With r2SCAN+rVV10, we obtain for Ag2GaInSe2Te2 (C2) a density of 5.86 g/cm³, an energy above competing phases of 24 meV/atom and a cohesive energy of 3.20 eV/atom. With r2SCAN+rVV10, we obtain for NpRb2Sc2Te6 (C2/m) an energy above hull of 31 meV/atom, a cohesive energy of 4.10 eV/atom, a density of 5.13 g/cm³ and a formation energy with spin-orbit coupling of -1.362 eV/atom. With DFT (r2SCAN), we obtain for Nb2O7Sn2 (C2/m) a net magnetic moment of 0.00 μB per atom. With DFT (PBEsol), we obtain for GeW (P2_13) (-4.5% uniaxial strain along [111], other dimensions held) a mean distance to the nearest neighbour of 2.462 Å, a shortest distance from Ge to its first shell of neighbours of 2.417 Å and a longest distance from Ge to its first shell of neighbours of 3.086 Å. Calculations on Bi2FeO6Ti (P1) with r2SCAN+U yield a mean field temperature of 5.2 K, a Curie Weiss temperature of -6.4 K, a magnon bandwidth of 0.91 meV and a fastest magnon speed of 0.42 km/s. With DFT (r2SCAN), we obtain for Pd2RhSb (F-43m) an absorption of a small sphere in water (400 to 700 nm) of 23 μm²/μm³ and an absorption of a small sphere in water (700 to 1350 nm) of 5.7 μm²/μm³. Calculations on a defect pair of the hydrogen interstitial and scandium on the aluminum site in AlN with hybrid DFT (HSE06) (remark: shallow levels aren't counted) yield a highest stable charge of 1 e and a lowest stable charge of -1 e. With r2SCAN+D3(BJ), we obtain for ScAl3N4 (R3m) a lowest optical phonon at the zone centre (negative if imaginary) of 95.26 cm⁻¹, a mean electronic relative permittivity of 4.913, a long-wavelength refractive index (mean over directions) of 2.216 and a birefringence (extraordinary less ordinary index) of -0.056. Calculations on BiIn2O8Ta (Cmmm) with DFT (r2SCAN) yield a field gradient Vzz (Bi) of -31.6 ×10²¹ V/m², a field gradient's asymmetry (Bi) of 0.69, a quadrupole coupling size (Bi) of 323 MHz, a highest NQR line (Bi) of 51.7 MHz, a field gradient Vzz (In) of -5.31 ×10²¹ V/m² and a field gradient's asymmetry (In) of 0.61. With DFT (r2SCAN), we obtain for PdY3 (001) (Pnma) (terminated by Pd over Y) a tensile surface stress averaged over directions of -0.1 N/m. With hybrid DFT (HSE06), we obtain for RbHC4O4Cl6 (C2/c) a theoretical layer band gap of 6.03 eV. Calculations on Cs3H4LiPd2 (Amm2) with DFT (PBEsol) yield a volume of 23.1 Å³ per atom.